Calculated properties

## monoclinic Sr3Ba2As4 [P2_1/c]
HSE06 hybrid DFT results
computed bandgap: 1.29 eV

## monoclinic Mo2VS4 [C2/m]
GW (G0W0 from HSE06) results
spectral weight of the quasiparticle peak at the VBM: 0.73
renormalisation factor Z at the conduction-band minimum: 0.76